Simulation summary

With HSE, we obtain for a vacancy of As next to interstitial H in zinc-blende GaAs (F-43m) (remark: v_As–H_i(-2) can rearrange into a lower defect; v_As–H_i can rearrange into a lower defect; shallow levels aren't counted) a minimum stable defect charge q of -2 e.

Calculations on SrFe₃Cr₉O₁₉ (#194) with r2SCAN+U yield a nearest-neighbour Fe–O distance of 1.87 Å, a nearest-neighbour Cr–O distance of 1.91 Å and a nearest-neighbour Sr–O distance of 2.75 Å.

Calculations on Pb₄SrTe₅ (#166) (ε_biax = -1.6% in the (0001) plane) with r²SCAN yield an average volume per atom of 35 Å3/atom.

With OFR2, we obtain for Hg₂Ga₃AlIn₂ (#71) a formation energy of 0.1 eV per atom.